Computed values

Formula & Space group & Theory & Result \\
\hline
Ni4GeSi & Pmc21 & r²SCAN & volume of the conventional unit cell 133.4 Å³; number of formula units Z 2 \\
Hg7S2Se5 & R3m & Stillinger-Weber (force field) & volume of the conventional unit cell (hexagonal axes) 1143 Å³; number of atoms in the cell 42; volume per atom 27.23 Å³ \\